DFT results

| Compound | Space group | Theory | Result |
|---|---|---|---|
| SnGe₃S₄ | Pm | r2SCAN+rVV10 | volume of the conventional unit cell 175.3 Å³; number of formula units Z 1; volume per atom 21.91 Å³ |
| CuAu-ordered In₀.₅Ga₀.₅P | P4̄m2 | GGA-PBEsol | volume of the conventional unit cell (4 atoms) 92.08 Å³; volume per atom 23.02 Å³ |
| potassium scandium indium telluride KSc₂InTe₄ | P2/m | r2SCAN+rVV10 | volume of the conventional unit cell 249.4 Å³; number of formula units Z 1 |
| BaSrS2 | P4/nmm | r2SCAN+rVV10 | volume of the conventional unit cell 240.5 Å³; number of formula units Z 2 |
| rock-salt HfC | - | LDA | volume of the conventional unit cell (8 atoms) 95.60 Å³ |
| YCo2As2 | I4/mmm | r²SCAN | volume of the conventional unit cell (10 atoms) 156.9 Å³ |
| intermetallic YMgCu₂ | P6₃/mmc | r²SCAN | volume of the conventional unit cell (8 atoms) 148.2 Å³; volume per atom 18.52 Å³ |
| chromium cobalt germanide Cr₂Co₃Ge₂ | R3m | r²SCAN | volume of the conventional unit cell (hexagonal axes, 21 atoms) 264.2 Å³ |
| cadmium mercury zinc selenide CdHgZnSe₃ | P3m1 | Stillinger-Weber (force field) | volume of the conventional unit cell 156.2 Å³; number of atoms in the cell 6 |
| NbRu2IrO8 | Cmm2 | PET-OMat-S (machine-learned potential) | volume of the conventional unit cell 268.5 Å³; number of atoms in the cell 24; volume per atom 11.19 Å³ |
| hafnium tin platinum sulfide HfSnPt₂S₈ | C2/m | GGA-PBE | volume of the conventional unit cell (Z = 2) 535.1 Å³ |
| B2 MoW | Pm-3m | SevenNet-0 (machine-learned potential) | volume of the conventional unit cell 32.13 Å³; number of formula units Z 1 |
| BaBiGaO4 | P21/m | r²SCAN | volume of the conventional unit cell 253.1 Å³; number of formula units Z 2 |
| sodium platinum gallium oxide NaPtGaO₄ | Imma | r²SCAN | volume of the conventional unit cell (28 atoms) 311.6 Å³ |
| Ni6PdCu5 | Immm | r²SCAN | volume of the conventional unit cell (Z = 2) 270.0 Å³ |
| RuNiGeSi | P2₁ | MACE-MPA-0 (machine-learned potential) | volume of the conventional unit cell (8 atoms) 103.5 Å³; volume per atom 12.94 Å³ |
| barium bismuth titanium oxide Ba₇BiTi₂₀O₃₆ | P1 | r2SCAN+U | volume of the conventional unit cell (64 atoms) 800.6 Å³; volume per atom 12.51 Å³ |
| aluminum niobium oxide AlNbO₄ | P2₁/c | SevenNet-l3i5 (machine-learned potential) | volume of the conventional unit cell 115.9 Å³; number of atoms in the cell 12; volume per atom 9.661 Å³ |
| Fe6IrO12 | R-3 | r²SCAN | volume of the conventional unit cell (hexagonal axes, Z = 3) 575.7 Å³ |
| tetragonal BiOCl | P4/nmm | PBE0 | volume of the conventional unit cell 118.4 Å³; number of atoms in the cell 6 |
| Ho2Rh3In | R-3m | r²SCAN | volume of the conventional unit cell (hexagonal axes) 339.1 Å³; number of formula units Z 3; volume per atom 18.84 Å³ |
| Th4AsP3 | Im-3m | r²SCAN | volume of the conventional unit cell 367.9 Å³; number of formula units Z 2; volume per atom 22.99 Å³ |
| RuNi | P3m1 | PET-OMat-S (machine-learned potential) | volume of the conventional unit cell (Z = 3) 74.98 Å³ |
| ordered PbSnSe₁.₅S₀.₅ | I4/mmm | LDA | volume of the conventional unit cell 414.6 Å³; number of atoms in the cell 16 |